Simulation summary

1. NaCdSb [Pnma, #62]: r2SCAN+rVV10 bulk modulus K 38 GPa
2. Pd$_2$ZrO$_6$ [P-31m, #162], at 600 K: r2SCAN meta-GGA cutoff frequency for 50% of the phonon heat transport in 100 nm grains 114 cm-1, cutoff frequency for 90% of the phonon heat transport in 100 nm grains 270 cm-1
3. double perovskite Sr$_2$YSbO$_6$: r2SCAN meta-GGA formation energy relative to the convex hull 0.0 meV atom⁻¹, cohesive energy (E$_{coh}$) 5.67 eV/atom, crystallographic density D$_x$ 5.69 g/cc, formation energy per atom including spin-orbit coupling -2.940 eV/atom
4. Gd5Pb3 [P63/mcm]: r2SCAN meta-GGA rms thermal displacement of Gd atoms parallel to c at 298 K 0.107 Å, root-mean-square displacement of gadolinium perpendicular to the c axis at 298 K 0.098 Å, rms thermal displacement of Pb atoms parallel to c at 298 K 0.104 Å, root-mean-square displacement of lead perpendicular to the c axis at 298 K 0.090 Å
5. MgTl2GeCl6 [No. 148]: r2SCAN+rVV10 6s-projected electron count per Tl site in the occupied bands 2.0, centre of gravity of the occupied Tl 6s states with respect to the top of the valence band -3.31 eV, 6p-projected electron count per Tl site in the occupied bands 0.7, 4s-projected electron count per Ge site in the occupied bands 2.0, centre of gravity of the occupied Ge 4s states with respect to the top of the valence band -5.35 eV, 4p-projected electron count per Ge site in the occupied bands 1.4
6. BaMgSi [Pnma, #62]: r2SCAN meta-GGA density-of-states mass of conduction electrons 0.98 m_0, effective density of states for electrons at T = 300 K 2.4e+19 per cm³, energy separation between the two lowest conduction bands 0.22 eV, effective mass of a hole (m*$_h$) 0.38 m_0, valence band DOS mass 1.9 m_0, valence band effective density of states N$_v$ at 300 K 6.7e+19 per cm³
7. β-RbNdMo$_2$O$_8$, neodymium antisite on the rubidium site: r2SCAN with HSE06 band edges ZPL energy for hole capture by the +1 charge state 4.28 eV, reorganization energy for hole capture by the q = +1 defect 0.57 eV, average phonon energy ⟨ħω⟩ for hole trapping at a defect of charge +1 76 meV, lower bound on the Huang–Rhys factor S for hole capture in charge state +1 7.6, classical hole capture barrier (q = +1) 6.00 eV, free-to-bound emission peak (radiative hole capture, initial q = +1) 3.71 eV
8. GaP (gallium phosphide), defect pair of tellurium replacing phosphorus and oxygen replacing phosphorus: HSE06 hybrid DFT metastable E(2+/+) - E$_{VBM}$ 1.12 eV, metastable E$_{CBM}$ - E(2+/+) 1.12 eV
9. KLiTe [P4/nmm, #129]: rev-vdW-DF2 net magnetic moment μ 0.00 μ_B/atom
10. YHfPdCu [F-43m, #216]: SevenNet-0 (machine-learned potential) volume 19.4 Å³/atom
11. CuCr$_4$GeS$_8$ [F-43m, #216]: r2SCAN meta-GGA onset of interband transitions 0.55 eV, solar absorptance at zero transmittance 65 %, visible light transmittance of a 10 nm film 39 %, ⟨ε$_2$^inter⟩ (800–2500 nm) 4.2
12. Li$_2$NiCr$_3$O$_8$ [R-3m, #166]: r2SCAN+U closest Cr–O contact distance 1.91 Å, closest Li–O contact distance 1.92 Å, closest Ni–O contact distance 2.02 Å
13. C$_2$H$_3$N (acetonitrile) [Cmc2$_1$, #36]: HSE06 hybrid DFT calculated energy band gap 7.90 eV
14. CoGa$_2$IrO$_8$ [Cmmm, #65]: r2SCAN+U crystallographic density D$_x$ 7.27 g/cc
15. hexagonal Mg(10-11)/tetragonal ScPO$_4$(100) stack: r2SCAN+rVV10 shortest nearest-neighbour distance across the interface 1.98 Å, interface dipole barrier 0.127 eV
16. C$_6$H$_3$Cl$_2$OTl [P2$_1$/c, #14]: r2SCAN+rVV10 with HSE06 band edges depth of the n-type pinning level below E$_C$ 2.64 eV
17. ScZrIr2 [Cmmm]: MACE-MPA-0 (machine-learned potential) (remark: doubtful: it relaxed to a cell whose proportions differ from the given one's by over 8%; without LO-TO splitting) maximum zone-center phonon frequency (no LO-TO splitting) 224 cm-1
18. Rb3AgO3 [P-1]: r2SCAN meta-GGA formation energy relative to the convex hull 0.0 meV atom⁻¹, cohesive energy (E$_{coh}$) 2.96 eV/atom, crystallographic density D$_x$ 4.72 g/cc
19. LiSeF5 [Cc]: HSE06 hybrid DFT calculated minimum direct band gap 7.21 eV, calculated energy gap including spin-orbit interaction 7.14 eV
20. CsCl-type ruthenium monosilicide: HSE12 density of states within about 0.4 eV of the Fermi energy 0.098 states/eV per atom
21. Nb$_3$V$_3$CoRh [R3, #146]: PET-OMat-S (machine-learned potential) E$_{form}$ -0.14 eV/atom
22. AgZn$_4$Al [F-43m, #216]: r2SCAN meta-GGA plasma frequency ω$_p$ 6.69 eV, rms band velocity at the Fermi level 11.0 ×10⁵ m/s, bulk resistivity × electron mean free path 12.6 ×10⁻¹⁶ Ω m²
23. Mg$_2$Ir$_3$Zn$_3$ [Amm2, #38]: GGA-PBEsol lowest q = 0 optical phonon frequency ν$_{opt}$ (minus sign if imaginary) 73.82 cm-1, λ 0.241, conduction-electron mean free path at 300 K 10.28 nm
24. CdTe (cadmium telluride), on the r2SCAN+rVV10 structure: G0W0 from r2SCAN calculated minimum direct band gap 1.83 eV [lab value: band gap 1.5 eV (bulk)]
25. Ga$_3$NAs$_2$ [P3m1, #156], at 3 GPa: GGA-PBEsol (remark: doubtful) e-ph resistivity at 300 K (I ∥ ab) 62.31 μΩ·cm, phonon contribution to the c-axis resistivity at 300 K 148.9 μΩ·cm, λ 0.189, conduction-electron mean free path at 300 K 11.20 nm
26. KCmGeSe4 [P21]: r2SCAN+rVV10 E$_{form}$ -1.27 eV/atom
27. RbK2VSe4 [I-42m]: r2SCAN+rVV10 shifted to the HSE06 gap static index of refraction (electronic only) 2.28, optical dielectric constant 5.22, n(589 nm) 2.84, Δn (long-wavelength limit) 0.004, birefringence at 589 nm 0.047, photon energy at which the direct absorption coefficient reaches 1 μm⁻¹ 2.00 eV
28. Ti$_4$NbFe$_5$ [P4/mmm, #123]: r2SCAN meta-GGA bulk modulus K 186 GPa
29. PSe glass (atomic ratio P:Se = 5:95): r2SCAN with HSE06's shift (remark: a learned potential made the glass; this method failed a lab check: Tauc gap, between like materials) calculated E$_g$ (Tauc) 1.541 eV
30. IrBr3 [C2/m], at 600 K: r2SCAN+rVV10 cubic anharmonic force as a percentage of the harmonic force at classical thermal displacements 23, four-phonon percentage of the total scattering rate of heat-carrying phonons 14, percentage of κ$_{lat}$ carried by phonon coherences 3
31. PtZn$_2$Cu$_4$ [R3m, #160]: PET-OMat-S (machine-learned potential) volume 13.3 Å³/atom
32. BiNiPaO$_6$ [P312, #149]: r2SCAN+U Ni NQCC (absolute value) 0.675 MHz, Ni NQR frequency ν$_{NQR}$ (highest line) 0.337 MHz, principal EFG component V$_{zz}$ at the O site 8.36 ×10²¹ V/m², EFG asymmetry parameter η at the O site 0.79, O NQCC (absolute value) 5.18 MHz, O NQR frequency ν$_{NQR}$ (highest line) 1.42 MHz